Computed values

Within r2SCAN+rVV10 with HSE06 band edges, a film of hexagonal BN(0001) on AgAuF4(101) is found to have a VBO (BN relative to AgAuF4) of 0.82 eV and a CBO (BN relative to AgAuF4) of 4.03 eV. Within r2SCAN+rVV10 with HSE06 band edges, a film of AgGaS2(101) on cubic Pr2O3(100) (remark: 4f levels left out) is found to have a VBO (AgGaS2 relative to Pr2O3) of 1.07 eV and a CBO (AgGaS2 relative to Pr2O3) of -1.70 eV.